First-principles data

Li₄HI₃ (Pm-3m) by vdW-DF-cx → cell volume V (8 atoms) 196.2 Å³
Rb2BrCl5 (Pmn21) by r2SCAN+rVV10 → cell volume V 472.8 Å³, number of atoms in the cell 16